* MnAgAu2 in #123: r2SCAN meta-GGA nearest neighbours (Mn–Au) 2.75 Å, nearest neighbours (Ag–Au) 2.87 Å
* Nd2InGa in #123, cell parameters taken from La2InGa: r2SCAN meta-GGA spin polarisation near the Fermi level 80.74 %, largest spin moment on one atom 3.183 μB
* Ba8IrPd3 in #21: r2SCAN meta-GGA states at the Fermi level per eV per atom of its element (Ba 5d) 0.57, states at the Fermi level per eV per atom of its element (Ir 5d) 0.095, states at the Fermi level per eV per atom of its element (Pd 4d) 0.029
* Sc7Te(001) surface in #63, terminated by half a plane of ScTe, with Sc beneath: r2SCAN meta-GGA tensile surface stress averaged over directions -0.2 N/m
* Li3AuCl4 in #160: vdW-DF2 electron effective mass 0.79 m_e
* Cs2RbWO3F3 in #146: r2SCAN meta-GGA (remark: doubtful: the cells may differ in a second way, such as a distortion that only some of them made, so their differences needn't come from the stated change) static dielectric constant 7.9
* CdAlBiTe in #8: r2SCAN meta-GGA lattice constant a 7.874 Å, lattice constant b 4.546 Å, lattice constant c 7.946 Å, density 5.887 g/cm³, mean distance to the nearest neighbour 2.735 Å, mean distance from Cd to its 4 nearest neighbours 2.853 Å
* TlAlSn2F8 in #2: r2SCAN meta-GGA mean Bader charge (Tl) 0.89 e, mean Bader charge (Al) 2.64 e, mean Bader charge (Sn) 1.61 e, mean Bader charge (F) -0.84 e
* Ti4CSb2P in #164: GGA-PBEsol resistivity at 300 K 53.0 μΩ cm
* BaTa2O3(PO4)2 in #166, electron transport: r2SCAN+SOC Seebeck coefficient at 600 K (doping 1e+18 per cm³) -625 μV/K, Seebeck coefficient at 600 K (doping 1e+19 per cm³) -428 μV/K, Seebeck coefficient at 600 K (doping 1e+20 per cm³) -242 μV/K, Seebeck coefficient at 600 K (doping 1e+21 per cm³) -141 μV/K
* alpha-Zn2V2O7 in #15, at a pressure of 4.5 GPa: r2SCAN meta-GGA longest distance from V to its first shell of neighbours 1.750 Å, change in volume -11.69 %
* Ti3Nb3Ge2 in #155: r2SCAN meta-GGA resistivity times mean free path along worst axis 11.9 ×10⁻¹⁶ Ω m², spin polarisation of current 12 %